First-principles data

With r2SCAN, we obtain for CuLaSi (space group P63/mmc) a magnetic moment of 0.00 μB/formula unit.
Calculations on CuPdPtRu (space group F-43m) with r2SCAN (remark: another spin order may be lower) yield a total magnetic moment per formula unit of 3.10 μB.